According to r2SCAN+U+rVV10, Ni₅ZrO₄(BO₃)₂ (space group Pmc2₁) has a theoretical band gap of 1.88 eV.
At the DFT-r2SCAN level, PdTi2S4 (space group Fd-3m) shows a magnetization M of 0.00 μB per atom.
According to r2SCAN+rVV10, CdSnAs2 (space group P-4m2) has a cell volume per atom of 27.9 Å3/atom.
At the r2SCAN+U level, FeSb₂O₆ (space group P4₂/mnm) shows a mean atoms-in-molecules (AIM) basin volume for Fe of 9.1 Å³, a mean atoms-in-molecules (AIM) basin volume for Sb of 9.1 Å³ and a mean atoms-in-molecules (AIM) basin volume for O of 12.6 Å³.
According to SCAN+rVV10, AgAuPbO₂ (space group C2/c) has a hole effective mass (harmonic mean over directions) of 0.479 m_0.
According to r2SCAN+rVV10, amorphous Zn₀.₅₂Ga₀.₂₄Al₀.₁₇Zr₀.₀₇O₁.₂₇ (remark: a learned potential made the glass) has a harmonic phonon specific heat at 500 K of 0.616 J/(g K) and a harmonic phonon specific heat at 600 K of 0.637 J/(g K).
According to vdW-DF-cx, 3C-SiC has a TO phonon frequency at Γ of 783 cm-1. Measurements on it find a zone-centre TO phonon of 797.7 cm⁻¹ (3C, 6 K, Raman scattering).
At the DFT-r2SCAN level, Mg2Cd2Hg2TeS5 (space group C2) (-3% uniaxial strain along [010]) shows a theoretical band gap of 1.18 eV.
At the r2SCAN+SOC level, n-type conduction in double perovskite Cs₂KBiF₆ (remark: The electrons are so heavy that they may hop rather than move in bands, which the calculation assumes) shows a maximum PF/τ at 300 K of 11 ×10¹⁰ W/(m K² s), a maximum PF/τ at 600 K of 14 ×10¹⁰ W/(m K² s) and a maximum PF/τ at 900 K of 12 ×10¹⁰ W/(m K² s).
According to DFT-r2SCAN, Cr₃Rh₇(111) (space group C2/m) has a γ_surf of 2.52 J m⁻².
At the r2SCAN+rVV10 with HSE06 band edges level, the Pm3̄m strontium zirconate (100)/Cmcm Sr₃Sn₂O₇(100) interface shows a ΔEv (film relative to the substrate) of 0.54 eV and a ΔEc (film relative to the substrate) of 1.26 eV.
At the DFT-r2SCAN level, BaMg₂InGe (space group I4mm) shows a Mg quadrupolar coupling constant CQ (absolute value) of 3.10 MHz, a maximum magnesium nuclear quadrupole resonance (NQR) frequency of 0.849 MHz, a Vzz(In) of 1.08 ×10²¹ V/m², an EFG asymmetry parameter η at the In site of 0.00, an In quadrupolar coupling constant CQ (absolute value) of 20.2 MHz and a maximum indium nuclear quadrupole resonance (NQR) frequency of 3.36 MHz.
According to DFT (LDA), TaB₂ (space group I4₁/amd) has an average DOS within approximately ±0.2 eV of the Fermi level of 0.302 states/eV per atom.
According to HSE06+BSE, Rb₂PbZnF₆ (space group Fm3̄m) (under 7.5 GPa) has a binding energy Eb of the lowest-energy direct exciton of 1.044 eV, a spectral position of the lowest-energy bright exciton of 5.242 eV and a n(589 nm) with excitonic effects of 1.730.
According to r2SCAN+U, Sr4LaTi5O15 (space group C2/m) has a mean Bader charge on strontium atoms of 1.63 e, a mean Bader charge on lanthanum atoms of 2.17 e, a mean Bader charge on titanium atoms of 2.32 e and a mean Bader charge on oxygen atoms of -1.35 e.
According to DFT-r2SCAN, YBiMg₂O₆ (space group R3) has an rms vibrational amplitude of yttrium along a single axis at T = 298 K of 0.070 Å, an rms vibrational amplitude of bismuth along a single axis at T = 298 K of 0.057 Å, an rms vibrational amplitude of magnesium along a single axis at T = 298 K of 0.075 Å and an rms vibrational amplitude of oxygen along a single axis at T = 298 K of 0.078 Å.
According to DFT-r2SCAN, NiCu (space group Pmma) has a TCW of 170 K.
According to DFT-r2SCAN, Mn₂Fe(CN)₆(101̄0) (space group P3̄1m) (terminated by 2 N over Mn) has a γ_surf of 0.31 J m⁻².
At the DFT-r2SCAN level, Y5In4Ga (space group P4/mmm) shows a bare conduction-electron plasma energy Ep of 3.46 eV, a minimum unscreened plasma energy over polarizations of 2.84 eV, an energy of the lowest-lying plasmon of 12.68 eV, a LSPR quality factor −ε′/ε″ (λ = 633 nm) of 0.10, an αs (opaque sample) of 40 % and a daylight transmission at 10 nm thickness of 18 %.
At the HSE06+SOC level, n-type conduction in Na₄B₂O₅ (space group C2/c) shows a Seebeck coefficient at 900 K and a carrier concentration of 1e+18 cm⁻³ of -555 uV/K, a Seebeck coefficient at 900 K and a carrier concentration of 1e+19 cm⁻³ of -358 uV/K and a Seebeck coefficient at 900 K and a carrier concentration of 1e+20 cm⁻³ of -172 uV/K.
At the v2-sregTM level, RuCoPbO6 (space group P312) (at 4 GPa) shows a theoretical band gap of 0.00 eV.
At the r2SCAN+SOC level, holes in CaZnSn (space group P6₃mc) (remark: The undoped crystal's own electrons and holes change the coefficient by 10 μV/K or more up to 10²⁰ per cm³ at 300 K, up to 10²⁰ at 600 K and up to 10²⁰ at 900 K, and the second set's often at heavier doping and lower temperature too. Those values, of which some even have their sign reversed, hang on the overlap, and on giving electrons and holes the same relaxation time. r2SCAN can close a real gap) shows a Seebeck coefficient at 900 K and a carrier concentration of 1e+18 cm⁻³ of -37 uV/K, a Seebeck coefficient at 900 K and a carrier concentration of 1e+19 cm⁻³ of -37 uV/K, a Seebeck coefficient at 900 K and a carrier concentration of 1e+20 cm⁻³ of -29 uV/K and a Seebeck coefficient at 900 K and a carrier concentration of 1e+21 cm⁻³ of 40 uV/K.
According to DFT-r2SCAN, Nb₃Fe₈Al (space group R3m) has a μ_0M_s of 1.16 T and a Fermi-level spin polarization of 28 %.
At the DFT-r2SCAN level, BiVO₄ (space group Pbcn) shows an electronic part of the relative permittivity at the r²SCAN level of 5.66.